With HSE06 with spin–orbit coupling, we obtain for electrons in SnPdS3 (C2/m) a Seebeck coefficient S at T = 900 K and doping concentration 1e+18 cm⁻³ of -631 μV K⁻¹, a Seebeck coefficient S at T = 900 K and doping concentration 1e+19 cm⁻³ of -434 μV K⁻¹, a Seebeck coefficient S at T = 900 K and doping concentration 1e+20 cm⁻³ of -245 μV K⁻¹ and a Seebeck coefficient S at T = 900 K and doping concentration 1e+21 cm⁻³ of -109 μV K⁻¹. Calculations on Cr2F7 (Imma) with r2SCAN+U yield an rms displacement of Cr along the a axis at 298 K of 0.077 Å, a u_rms(Cr) along b at 298 K of 0.083 Å, a root-mean-square displacement of chromium along the c axis at 298 K of 0.118 Å, an rms displacement of F along the a axis at 298 K of 0.126 Å, a u_rms(F) along b at 298 K of 0.136 Å and a root-mean-square displacement of fluorine along the c axis at 298 K of 0.143 Å. Calculations on tetragonal YSi2 (001)/hexagonal MoS2 (0001) with r2SCAN+rVV10 (remark: this method failed a lab check: work of separation) yield a work of separation W_sep of 0.35 J/m². With DFT-r2SCAN, we obtain for ZnRh3Fe2 (P4/mmm) an imaginary part of the dielectric constant due to interband transitions at 3 eV of 20 and an imaginary part of the dielectric constant due to interband transitions at 5 eV of 6.1. Calculations on Ga3CuSr4 (Pmm2) with DFT-r2SCAN yield an imaginary part of the dielectric constant due to interband transitions at 3 eV of 6.2 and an imaginary part of the dielectric constant due to interband transitions at 5 eV of 4.0. With PET-OMat-S (machine-learned potential), we obtain for MgNiCoMn (F-43m) a longitudinal wave velocity of the polycrystalline aggregate of 5.727 km/s, a polycrystalline transverse sound velocity of 3.245 km/s and a θD^el of 462.8 K. With DFT-HSE06, we obtain for the hafnium–carbon complex (Hf_In–C_O) in bixbyite indium oxide (Ia-3) (remark: the host may rearrange around C_O–Hf_In(+5); C_O–Hf_In(+5) may not be converged) a spin magnetic moment in the +5 charge state of 0 μ_B. Calculations on Sc4In2GaN7 (I4mm) with PET-OMAD-S (machine-learned potential) (remark: without LO-TO splitting) yield a highest optical phonon frequency at Γ of 691 cm⁻¹.